Task: estimate the rev-vdW-DF2 result for γ-P3N5 (space group Imm2).
Answer: unit-cell volume (Z = 2) 150.9 Å³ and volume per atom 9.434 Å³

Q: What does MACE-MPA-0 (machine-learned potential) give for Mn3CdGe2 (space group P6/mmm) (remark: doubtful: it relaxed to a cell whose proportions differ from the given one's by over 8%)?
A: The volume of the conventional unit cell is 101.1 Å³ and the number of atoms in the cell is 6.

Q: What does HISS give for BaCaSr2Au8 (space group C2/m, #12)?
A: The unit cell volume is 623.8 Å³ and the number of formula units Z is 2.

Task: estimate the r2SCAN result for YRh(BO3)2 (space group C2/c).
Answer: cell volume V 385.2 Å³ and number of formula units Z 4